| Formula | Space group | Theory | vib. entropy (50 K) [J/(mol K)] | vib. entropy (100 K) [J/(mol K)] | vib. entropy (200 K) [J/(mol K)] | vib. entropy (298 K) [J/(mol K)] | vib. entropy (600 K) [J/(mol K)] | vib. entropy (1000 K) [J/(mol K)] |
|---|---|---|---|---|---|---|---|---|
| orthorhombic Y₂Se₂S | No. 63 | r²SCAN | 19.5 | 62.5 | 130.5 | 176.5 | 261.0 | 324.5 |
| triclinic silver(II) hexafluoroantimonate (AgSb₂F₁₂) | No. 2 | r2SCAN+rVV10 | 50 | 132 | 278 | 390 | 622 | 807 |